[DFT (r2SCAN)] BBeNd2O2 [Immm]: unit cell volume (12 atoms) = 181.0 Å³
[rVV10] SeS2 [C2]: unit cell volume (Z = 2) = 149.2 Å³
[DFT (r2SCAN)] EuH3Pd [Pm-3m]: unit cell volume = 54.40 Å³, number of atoms in the cell = 5
[PBE+D3(BJ)] Na2ClBr [R-3m]: unit cell volume (hexagonal axes) = 286.0 Å³, number of atoms in the cell = 12